Computed values

According to r2SCAN, the Mn-Rh-Pt-In compound MnRhPtIn in I-4m2, no. 119 has a ΔH<sub>f</sub> of -0.60 eV per atom.
According to r2SCAN with HSE06's shift, amorphous Al62Y38 oxynitride with 25% N (remark: a learned potential made the glass) has a calculated E<sub>Tauc</sub> of 4.339 eV and a real part of the refractive index at 633 nm of 1.939.
At the r2SCAN+U level, Sr6Cr2RuO12 in P-1 shows a first-order pressure coefficient of the electronic gap of 2.5 meV/GPa, a calculated band-gap deformation potential dE_g/d ln V of -0.34 eV, a d ln M/d ln V of 0.47 and a hydrostatic bulk modulus of 136 GPa.
At the r2SCAN level, the Zn-Ga compound Zn<sub>13</sub>Ga<sub>3</sub> in Amm2, no. 38 shows an average QTAIM charge of Zn of 0.01 e and an average QTAIM charge of Ga of -0.03 e.
At the r2SCAN+rVV10 level, Y<sub>5</sub>SiSe<sub>5</sub> in C2/m, no. 12 shows a number of electrons in occupied 4d states per Y atom of 1.9, a number of electrons in occupied 3p states per Si atom of 3.3, an E<sub>F</sub>-referenced center of mass of the occupied Si 3p partial DOS of -1.94 eV, a number of electrons in occupied 4p states per Se atom of 4.7 and an E<sub>F</sub>-referenced center of mass of the occupied Se 4p partial DOS of -4.02 eV.
At the r2SCAN with HSE06 band edges level, a lithium-on-tantalum antisite (Li<sub>Ta</sub>) in ordered LiTa<sub>0.125</sub>Nb<sub>0.875</sub>O<sub>3</sub> in R3, no. 146 shows a N<sub>unpaired</sub> (q = +3) of 1, a N<sub>unpaired</sub> (q = +2) of 2, a N<sub>unpaired</sub> (q = +1) of 1, a N<sub>unpaired</sub> (q = 0) of 0.00 and a N<sub>unpaired</sub> (q = -1) of 1.
At the r2SCAN+rVV10 level, LaSn<sub>3</sub> (110) [Pm-3m]/Zr<sub>5</sub>Ge<sub>3</sub> (10-10) [P6<sub>3</sub>/mcm] shows an ideal work of separation (W<sub>sep</sub>) of 2.60 J m⁻², a shortest interatomic distance across the interface of 2.67 Å and a work function of the film minus that of the substrate of 0.714 eV.
At the r2SCAN level, rhombohedral Y2Fe17N3 in R-3m shows a principal component of the electric field gradient at the yttrium site of 5.31 ×10²¹ V/m², an Y-site field-gradient asymmetry parameter of 0.00, a principal component of the electric field gradient at the nitrogen site of -1.68 ×10²¹ V/m², a N-site field-gradient asymmetry parameter of 0.09, a N quadrupolar coupling constant C<sub>Q</sub> (absolute value) of 0.831 MHz and a highest NQR transition frequency for N of 0.642 MHz.
At the r2SCAN+rVV10 level, Sr<sub>3</sub>YS<sub>4</sub> (strontium yttrium sulfide) in Cmmm, no. 65 shows a ΔH<sub>f</sub> of -2.41 eV per atom.
According to PBEsol, Sc<sub>3</sub>SeS<sub>2</sub> in Immm, no. 71 (remark: without LO-TO splitting) has a highest optical phonon frequency at Γ of 335 1/cm.
At the r2SCAN level, the Sc-Ru-Al compound Sc<sub>3</sub>Ru<sub>4</sub>Al in Pmmm, no. 47 shows a ħω_p (intraband, unscreened) of 5.28 eV, a smallest principal Drude plasma energy ħω_p of 4.45 eV, an energy of the lowest plasmon mode of 14.32 eV, a Q<sub>LSP</sub> (−ε′/ε″) at 633 nm of 0.13, a solar absorptance of an opaque sample of 39 % and a light transmittance τ<sub>v</sub> of a 10 nm layer of 44 %.
According to HSE06+D3, C2H3As in Cmc21 has a calculated bandgap energy of 4.07 eV.
At the r2SCAN level, antimony tetroxide in Pnna, no. 52 shows a shortest Sb–O bond length of 1.95 Å.
At the r2SCAN level, the Zr-Mo-Cr compound ZrMoCr in Imma, no. 74 shows a ΔH<sub>f</sub> of 0.01 eV per atom.
At the r2SCAN+rVV10 level, the Hf-Bi compound Hf<sub>5</sub>Bi<sub>4</sub> in P6<sub>3</sub>/mcm, no. 193 shows a total magnetic moment per atom of 0.00 μB/atom.
At the r2SCAN level, the Mg-Ga-Al compound MgGaAl<sub>14</sub> in Amm2, no. 38 shows a Fermi-level DOS projected onto Ga 4s orbitals (per eV per Ga atom) of 0.10, a Fermi-level DOS projected onto Ga 4p orbitals (per eV per Ga atom) of 0.26 and a Fermi-level DOS projected onto Al 3p orbitals (per eV per Al atom) of 0.25.